Simulation summary

Crystal, Symmetry, Case, experiment, Functional, Remark, Result
orthorhombic lanthanum chromite, "Pnma, #62", at T = 300 K, thermal conductivity = 0.04 W/(cm K) (perovskite), r²SCAN+U, -, lattice thermal conductivity κ_L 6.1 W m⁻¹ K⁻¹; k_L (no isotope scattering) 6.2 W m⁻¹ K⁻¹; phonon thermal conductivity κ_ph in grains of size 100 nm 3.9 W m⁻¹ K⁻¹; lattice thermal diffusivity 2.2 mm²/s; C_V 2.76 MJ/(m³ K); specific-heat-weighted anharmonic phonon linewidth in percent of frequency 1.9
triclinic Cu2PuCl8, "P-1, #2", -, -, r²SCAN+U+rVV10, -, ⟨q_Bader⟩(Cu) 1.01 e; ⟨q_Bader⟩(Pu) 2.26 e; ⟨q_Bader⟩(Cl) -0.54 e
YNi2In, R-3m, -, -, r²SCAN-L, -, heat of formation -0.4 eV/atom
hexagonal Zr4AuC2S, "P-6m2, #187", -, -, DFT-r2SCAN, -, "Re(ε) at 633 nm -0.61; optical dielectric constant (imaginary part, 633 nm) 12"
tetragonal AgCu3Cl4, "I-42m, #121", -, -, DFT-HSE06, -, computed minimum direct band gap 2.20 eV; computed E_gap with SO coupling 2.14 eV
rhombohedral KLi6UO6, "R-3m, #166", -, -, r²SCAN+U shifted to the HSE06 gap, -, "threshold energy for direct absorption of 1 per micrometer 5.60 eV; computed onset–gap separation (E_onset − E_gap) 1.48 eV; threshold energy for direct absorption of 10 per micrometer 5.97 eV; linear absorption coefficient (direct transitions, 589 nm) 0.00 per μm; ideal solar cell efficiency η (thickness L = 0.5 μm, direct absorption) 0.0 %"
monoclinic NaSn(CO3)(PO4), "P2_1/m, #11", -, -, DFT-r2SCAN, -, "m_h* along a 27 m0; c-axis hole mass m_h,c 42 m0"
orthorhombic strontium bromide, "Pnma, #62", hole-type charge carriers, -, r²SCAN + spin-orbit coupling, -, thermoelectric power at 900 K and a carrier density of 1e+18 cm⁻³ 793 uV/K; thermoelectric power at 900 K and a carrier density of 1e+19 cm⁻³ 595 uV/K; thermoelectric power at 900 K and a carrier density of 1e+20 cm⁻³ 397 uV/K; thermoelectric power at 900 K and a carrier density of 1e+21 cm⁻³ 203 uV/K
orthorhombic Au2GaSn2, "Cmc2_1, #36", -, -, OFR2, doubtful: it includes the strain energy of another functional's geometry, heat of formation -0.1 eV/atom
α-silicon nitride, -, "Mg_Si defect, multiplicity 6, Wyckoff letter c, fractional position 0.09, 0.83, 0.29", -, r²SCAN with HSE06 band edges, further charges may be stable, (-/2-) charge transition level above the VBM 1.91 eV; (-/2-) charge transition level below the CBM 4.23 eV
tetragonal K2PbP4O12, "I-4, #82", -, -, DFT-r2SCAN, -, "m_h* (ab plane) 2.1 m0; c-axis hole mass m_h,c 1.7 m0"
triclinic C7H5NO4, "P-1, #2", -, -, r²SCAN+rVV10, -, number of 2p electrons per nitrogen atom in filled states 1.9; centre of gravity of the occupied N 2p states with respect to the top of the valence band -7.37 eV